Within r2SCAN, cesium neodymium iridium silicide (CsNdIr4Si4) in P4/nmm, tetragonal is found to have a density of 9.28 g/cm3, an E_compound − E_competing phases of 41 meV per atom and a density of states at the Fermi energy of 0.33 per eV per atom.
Zr2TiCo3NiSn3 in P3m1, trigonal was studied in PBEsol, where its density equals 8.29 g/cm3, its E_compound − E_competing phases equals -3 meV per atom and its density of states at the Fermi energy equals 0.53 per eV per atom.
Within r2SCAN, TaRe2Al intermetallic in Fm-3m, cubic is found to have a density of 15.80 g/cm3, an E_compound − E_competing phases of 146 meV per atom, an E_coh of 6.95 eV atom⁻¹ and a density of states at the Fermi energy of 0.76 per eV per atom.
melt-quenched amorphous La0.79Si0.21O0.79N0.55 was studied in r²SCAN+rVV10 (remark: a learned potential made the glass), where its density equals 5.829 g/cm3, its Young's modulus equals 82.864 GPa, its cation coordination number (mean) equals 5.783, its bond length (mean) equals 2.400 Å and its energy of formation ΔE_f equals -2.673 eV atom⁻¹.
Within r2SCAN, Hf9Ta7N24 in R3 is found to have a density of 10.91 g/cm3, an E_coh of 7.27 eV atom⁻¹ and a density of states at the Fermi energy of 0.27 per eV per atom.
BaAl2GaSi in I4mm was studied in r2SCAN, where its density equals 4.370 g/cm3, its average nearest-neighbour interatomic distance equals 2.788 Å, its unit-cell parameter a equals 4.454 Å, its cell parameter along the c axis equals 11.07 Å, its average distance from Ga to its 4 nearest neighbors equals 2.632 Å and its average distance from Al to its 4 nearest neighbors equals 2.628 Å.
Ta4PtZn2 intermetallic in P6/mmm, hexagonal was studied in r2SCAN, where its density equals 15.39 g/cm3, its E_compound − E_competing phases equals 51 meV per atom, its E_coh equals 6.06 eV atom⁻¹ and its density of states at the Fermi energy equals 0.65 per eV per atom.
lanthanum platinum indium germanide (La2Pt4In3Ge) in P-4m2, tetragonal was studied in r2SCAN, where its density equals 11.1 g/cm3.